Computed values

* Mg10Si3O14F4 (Pnnm): r2SCAN electric field gradient Vzz at F -4.98 ×10²¹ V/m², electric field gradient asymmetry η at the fluorine nucleus 0.48
* Np₂ClF₆ (Immm): r2SCAN+U electric field gradient Vzz at Cl 7.78 ×10²¹ V/m², electric field gradient asymmetry η at the chlorine nucleus 0.48, magnitude of the Cl quadrupole coupling constant 15.4 MHz, highest zero-field quadrupole resonance frequency of the Cl nuclei 7.96 MHz
* Ba₈Rh₃Se (R3̄m): r2SCAN+rVV10 electric field gradient Vzz at Rh -5.09 ×10²¹ V/m², electric field gradient asymmetry η at the rhodium nucleus 0.64, electric field gradient Vzz at Se 3.70 ×10²¹ V/m², electric field gradient asymmetry η at the selenium nucleus 0.00
* FeP₂O₇ (C2/m): r2SCAN+U electric field gradient Vzz at Fe -1.52 ×10²¹ V/m², electric field gradient asymmetry η at the iron nucleus 0.45
* U₂SbO₂ (I4/mmm): r2SCAN electric field gradient Vzz at Sb -2.20 ×10²¹ V/m², electric field gradient asymmetry η at the antimony nucleus 0.79, magnitude of the Sb quadrupole coupling constant 28.9 MHz, highest zero-field quadrupole resonance frequency of the Sb nuclei 7.93 MHz, electric field gradient Vzz at O -0.47 ×10²¹ V/m², electric field gradient asymmetry η at the oxygen nucleus 0.11
* YMgPt4Ga2 (R-3m): r2SCAN electric field gradient Vzz at Ga 7.13 ×10²¹ V/m², electric field gradient asymmetry η at the gallium nucleus 0.00, magnitude of the Ga quadrupole coupling constant 29.5 MHz, highest zero-field quadrupole resonance frequency of the Ga nuclei 14.7 MHz
* Ca₂PdAu₃Zn₄ (P4̄m2): r2SCAN electric field gradient Vzz at Ca 1.28 ×10²¹ V/m², electric field gradient asymmetry η at the calcium nucleus 0.00, magnitude of the Ca quadrupole coupling constant 1.27 MHz, highest zero-field quadrupole resonance frequency of the Ca nuclei 0.271 MHz, electric field gradient Vzz at Pd 4.03 ×10²¹ V/m², electric field gradient asymmetry η at the palladium nucleus 0.00
* C₁₀H₁₀FNO₃S (P1̄): r2SCAN+rVV10 electric field gradient Vzz at N -6.62 ×10²¹ V/m², electric field gradient asymmetry η at the nitrogen nucleus 0.46, magnitude of the N quadrupole coupling constant 3.27 MHz, highest zero-field quadrupole resonance frequency of the N nuclei 2.83 MHz, electric field gradient Vzz at S -20.3 ×10²¹ V/m², electric field gradient asymmetry η at the sulfur nucleus 0.36
* Ce₂WMoN₆ (P2₁/c): r2SCAN electric field gradient Vzz at W -6.87 ×10²¹ V/m², electric field gradient asymmetry η at the tungsten nucleus 0.34, electric field gradient Vzz at Mo -3.60 ×10²¹ V/m², electric field gradient asymmetry η at the molybdenum nucleus 0.29, magnitude of the Mo quadrupole coupling constant 1.92 MHz, highest zero-field quadrupole resonance frequency of the Mo nuclei 0.566 MHz
* SrRhV2O8 (P-3m1): r2SCAN electric field gradient Vzz at V -0.53 ×10²¹ V/m², electric field gradient asymmetry η at the vanadium nucleus 0.00, magnitude of the V quadrupole coupling constant 0.672 MHz, highest zero-field quadrupole resonance frequency of the V nuclei 0.144 MHz
* SrY₆OsBr₁₂ (R3̄): r2SCAN+rVV10 electric field gradient Vzz at Sr -2.04 ×10²¹ V/m², electric field gradient asymmetry η at the strontium nucleus 0.00, magnitude of the Sr quadrupole coupling constant 15.0 MHz, highest zero-field quadrupole resonance frequency of the Sr nuclei 2.50 MHz, electric field gradient Vzz at Y -5.80 ×10²¹ V/m², electric field gradient asymmetry η at the yttrium nucleus 0.46
* Li4Be3(PO4)3Br (P-43n): r2SCAN electric field gradient Vzz at Li 0.041 ×10²¹ V/m², electric field gradient asymmetry η at the lithium nucleus 0.00, magnitude of the Li quadrupole coupling constant 0.040 MHz, highest zero-field quadrupole resonance frequency of the Li nuclei 0.020 MHz, electric field gradient Vzz at Be -0.068 ×10²¹ V/m², electric field gradient asymmetry η at the beryllium nucleus 0.00